First-principles data

[PBEsol+DMFT] GdCoPb5 in P4/mmm, +2% biaxial strain in the (001) plane, other dimensions held: electronic specific heat coefficient = 19.887 mJ/(mol K²)
[PBEsol+DMFT] atokite (Pd₃Sn): electronic specific heat coefficient = 1.564 mJ/(mol K²)